Computed values

We ran GGA-PBEsol on tetragonal Ru2CaSb2 (I4/mmm, #139) (on the lattice of LaRu2Sb2) and found that its lowest zone-center optical phonon frequency (negative if imaginary) is 100.0 cm^-1, its phonon contribution to the basal-plane electrical resistivity at room temperature is 32.66 μΩ-cm, its c-axis electron-phonon resistivity at room temperature is 16.75 μΩ-cm, its electron-phonon coupling strength λ is 0.261 and its electronic MFP λe (T = 300 K) is 8.994 nm.

When the triclinic Cd2Na13 (011) surface (P-1, #2) is calculated with r2SCAN+rVV10, the surface energy per unit area is 0.30 J m⁻².

We ran r²SCAN on the tetragonal Cu4CaP2 (001) surface (P4_2/mnm, #136) (7.5 Å film) and found that its density of states N(E) averaged over approximately EF ± 0.2 eV is 0.399 states/eV per atom.

We ran HSE06 on monoclinic OsGd2LiO6 (P2_1/c, #14) and found that its calculated VBM–CBM gap is 2.61 eV.

We ran LDA on YCN2F (Cmcm) and found that its effective mass of electrons is 0.52 mₑ.

When monoclinic UTl4S4 (C2/m, #12) is calculated with r2SCAN+rVV10, the Js is 0.093 T.

When triclinic SmMnSe2O6Cl (P-1, #2) is calculated with r2SCAN+U, the K0 is 49 GPa.

We ran r²SCAN on Mg3CdO4 (Pmn21) and found that its maximum phonon frequency is 679 cm^-1, its zone-center wavenumber νLO of the highest longitudinal mode is 679 cm^-1, its phonon band centre is 368 cm^-1, its Debye temperature from the mean phonon frequency is 705 K, its largest gap in the vibrational density of states (VDOS) is 21 cm^-1 and its ZPVE is 68.4 meV atom⁻¹.

We ran r2SCAN+rVV10 on trigonal InSb4Te7 (P-3m1, #164) and found that its mean Bader basin volume V_Bader of In is 22.3 Å³, its mean Bader basin volume V_Bader of Sb is 25.9 Å³ and its mean Bader basin volume V_Bader of Te is 37.2 Å³.

When C on O's site in AgAlO2 (P63/mmc) is calculated with r2SCAN with HSE06 band edges, the number of singly occupied orbitals in the +1 charge state is 3, the number of singly occupied orbitals in the 0 charge state is 2 and the number of singly occupied orbitals in the -1 charge state is 1.

When trigonal MnNaFr2H6 (P-3m1, #164) is calculated with r²SCAN, the calculated direct gap Eg^dir is 0.87 eV and the calculated Eg (with SOC) is 0.82 eV.

When orthorhombic ZnGdCsTe3 (Cmcm, #63) is calculated with r²SCAN, the K0 is 20 GPa.

We ran BEEF-vdW on tetragonal Pd2KP2 (I4/mmm, #139) and found that its formation energy is -0.41 eV atom⁻¹.

When cubic Au3AgGeSb3 (Pm-3m, #221) is calculated with GGA-PBEsol, the formation energy is 0.05 eV atom⁻¹.

When sodalite-type Mg4P6N12S is calculated with r²SCAN (remark: signs depend on the cell's orientation), the d14 (SHG) is 2.58 pm/V.

We ran r2SCAN+rVV10 on the tetragonal SnHgCuAgSe4 (001) surface (I-4, #82) (Ag (out of AgHg) termination above 2 Se and, on the other side, Hg (out of AgHg) termination above 2 Se) and found that its γ_avg is 0.51 J m⁻² and its directionally averaged mean tensile surface stress f is 0.0 N/m.